DFT results

r²SCAN run on Hf5O2N5 (space group C2/m), nitrogen interstitial finished: binding energy of one added N atom = -1.37 eV, volume that one added N atom takes up = 3.3 Å³, change of the cell's net moment with one N atom added = 0.00 μB